Calculated properties

At the r2SCAN+rVV10 level, tetragonal Ag3As4Li9 [I-42m, tetragonal] shows an enthalpy of formation of -0.58 eV/atom.

At the r2SCAN+rVV10 level, tetragonal BeCd3Te4 [I-42m, tetragonal] shows a compression modulus of 47 GPa.

According to DFT (PBEsol), orthorhombic Ge2Si4Ti3 [C222, orthorhombic] (remark: without LO-TO splitting) has a highest phonon wavenumber at q = 0 (without LO–TO splitting) of 379 1/cm.

At the MACE-MPA-0 (machine-learned potential) level, monoclinic CuNaRbSb [P2_1/m, monoclinic] shows a cell volume per atom of 29.8 Å^3/atom.

At the r2SCAN+D4 level, CdLuNO [Pmma] shows a theoretical E_g (direct) of 1.023 eV.

At the r2SCAN meta-GGA level, monoclinic RbInP2O7 (rubidium indium pyrophosphate) [P2_1/c, monoclinic] (at 300 kelvin) shows a percentage ratio of third-order to harmonic forces under classical thermal sampling of 13.

According to HSE06 hybrid DFT, orthorhombic Ga2O5Pb [Cmcm, orthorhombic] has a theoretical smallest direct gap of 2.59 eV, a theoretical fundamental gap including spin–orbit effects of 2.36 eV, a ρ_calc of 7.14 g/cm³ and a formation energy with respect to competing phases of 86 meV per atom.

According to r2SCAN meta-GGA, the (311) facet of orthorhombic C3Cr4N [Fmm2, orthorhombic] (spin-unpolarized) has a specific surface energy of 3.78 J/m2.